Crystal & Symmetry & Method & Mean bond length at the S site for 6-fold coordination [Å] & Mean bond length at the Se site for 6-fold coordination [Å] \\
\hline
Pb6Se4S & C2 & r2SCAN & 2.998 & 3.055 \\